r2SCAN meta-GGA run on LaAsSb (P4/nmm) finished: unit cell volume (6 atoms) = 166.7 Å³, volume per atom = 27.79 Å³
r2SCAN+rVV10 run on MnLi2Cl4 (Cmmm) finished: unit-cell volume = 269.4 Å³, number of atoms in the cell = 14, volume per atom = 19.24 Å³
r2SCAN meta-GGA run on SrAg2Si2 (I4/mmm) finished: cell volume (10 atoms) = 202.0 Å³
PBE+U run on VTaO5 (Cmcm) finished: volume of the conventional unit cell (28 atoms) = 456.4 Å³
r2SCAN meta-GGA run on CdZnO2 (Pna21) finished: unit cell volume = 221.5 Å³, number of formula units Z = 4
r2SCAN+rVV10 run on Sr2Cs3Br2Cl5 (I4/mmm) finished: conventional cell volume (24 atoms) = 913.2 Å³
MACE-MPA-0+D3(BJ) (machine-learned potential) run on Cd3ZnCl8 (C2/m) finished: volume of the conventional unit cell = 574.9 Å³, number of formula units Z = 2, volume per atom = 23.95 Å³
r2SCAN+SOC run on Ir3Sc4 (R-3m) finished: unit cell volume (hexagonal axes, Z = 3) = 390.0 Å³